Computed values

Formula, Space group, System, Method, N(E) within ~0.2 eV of EF [states/eV per atom], E_strained − E_unstrained [meV atom⁻¹], "Uniaxial stress (+ tensile, − compressive) [GPa]"
CuZr, Cm, -3% uniaxial strain along [001], r²SCAN, 0.881, 3.507, -2.161